According to r²SCAN with independent particles and HSE06's gap, InBeKSiS4 [C2] has a Abbe number of 10.8, a spread of the onset of absorption between polarisations of 0.11 eV, an electronic permittivity by independent particles of 4.92, a limiting solar efficiency of a film 500 nm thick of 3.0 % and an absorption coefficient at 589 nm of 0.00 per μm.